Formula  Space group  System  Functional  Result
GaTe0.25Se0.75  P63/mmc, hexagonal  randomly substituted solid solution  hybrid DFT (HSE06)  computed band gap with spin-orbit coupling 1.63 eV; computed least direct gap 1.70 eV; computed gap bowing 0.06 eV
Mg4SnBiN  Cmcm, orthorhombic  -  DFT (r2SCAN)  computed band gap with spin-orbit coupling 0.00 eV
La4Cu4O4Se3S  P4mm  -  hybrid DFT (HSE06)  computed band gap with spin-orbit coupling 2.72 eV
CaAg2SiTe4  I222  -  r2SCAN+rVV10  computed band gap with spin-orbit coupling 0.00 eV
La2Pd4InP3  P-4m2  -  hybrid DFT (HSE06)  computed band gap with spin-orbit coupling 0.00 eV
MgHfCu4  F-43m, cubic  -  DFT (r2SCAN)  computed band gap with spin-orbit coupling 0.00 eV
Ca18OsO19  R-3  -  hybrid DFT (HSE06)  computed band gap with spin-orbit coupling 2.96 eV
Au5Sn4Sb  R-3m, rhombohedral  -  hybrid DFT (HSE06)  computed band gap with spin-orbit coupling 0.00 eV
La4CBi2  P21/m, monoclinic  -  r2SCAN+rVV10  computed band gap with spin-orbit coupling 0.00 eV
Cu2Cd0.667Zn0.333GeSe4  I-42m, tetragonal  randomly substituted solid solution  hybrid DFT (HSE06)  computed band gap with spin-orbit coupling 0.79 eV; computed gap bowing -0.04 eV
Ta3C2  R-3m, rhombohedral  -  DFT (r2SCAN)  computed band gap with spin-orbit coupling 0.00 eV
Rh6Sn3B2Bi2  P-62m, hexagonal  -  hybrid DFT (HSE06)  computed band gap with spin-orbit coupling 0.00 eV
SrCa3Pt  Pmn21, orthorhombic  -  r2SCAN+rVV10  computed band gap with spin-orbit coupling 0.00 eV
TaCoGa  P-6m2, hexagonal  -  DFT (r2SCAN)  computed band gap with spin-orbit coupling 0.00 eV
Zr3NbTe8  R-3m, rhombohedral  -  r2SCAN+rVV10  computed band gap with spin-orbit coupling 0.00 eV